First-principles data

## La3RuIn3Ge2 in P-62m, 99Ru Mössbauer spectrum
r2SCAN meta-GGA results
Ru isomer shift relative to Ru metal: -0.42 mm/s
signed quadrupole coupling constant (QCC) of Ru: 0.06 mm/s
principal EFG component V$_{zz}$ at the Ru site: 0.82 ×10²¹ V/m²
quadrupole asymmetry parameter for ruthenium: 0.00

## orthorhombic NiRu$_{2}$Al$_{3}$ in Cmmm, orthorhombic, 99Ru Mössbauer spectroscopy
r2SCAN meta-GGA results
Ru isomer shift relative to Ru metal: -0.41 mm/s
signed quadrupole coupling constant (QCC) of Ru: -0.13 mm/s
principal EFG component V$_{zz}$ at the Ru site: -1.71 ×10²¹ V/m²
quadrupole asymmetry parameter for ruthenium: 0.13

## hexagonal La$_{5}$RuPb$_{3}$ in P6$_{3}$/mcm, hexagonal, 99Ru Mössbauer spectroscopy
r2SCAN meta-GGA results
Ru isomer shift relative to Ru metal: 0.47 mm/s
signed quadrupole coupling constant (QCC) of Ru: -0.04 mm/s
principal EFG component V$_{zz}$ at the Ru site: -0.47 ×10²¹ V/m²
quadrupole asymmetry parameter for ruthenium: 0.00

## tetragonal RuOF in P4$_{1}$2$_{1}$2, tetragonal, 99Ru Mössbauer spectroscopy
r2SCAN meta-GGA results
Ru isomer shift relative to Ru metal: -0.75 mm/s
signed quadrupole coupling constant (QCC) of Ru: -0.56 mm/s
principal EFG component V$_{zz}$ at the Ru site: -7.18 ×10²¹ V/m²

## Ho3Ru2Ge3 in Cmcm, 99Ru Mössbauer spectrum
r2SCAN meta-GGA results
Ru isomer shift relative to Ru metal: -0.38 mm/s
signed quadrupole coupling constant (QCC) of Ru: -0.46 mm/s
principal EFG component V$_{zz}$ at the Ru site: -5.91 ×10²¹ V/m²
quadrupole asymmetry parameter for ruthenium: 0.53

## monoclinic Ta$_{2}$RuPt$_{6}$ in C2/m, monoclinic, 99Ru Mössbauer spectroscopy
r2SCAN meta-GGA results
Ru isomer shift relative to Ru metal: -0.24 mm/s
signed quadrupole coupling constant (QCC) of Ru: -0.38 mm/s
principal EFG component V$_{zz}$ at the Ru site: -4.90 ×10²¹ V/m²
quadrupole asymmetry parameter for ruthenium: 0.39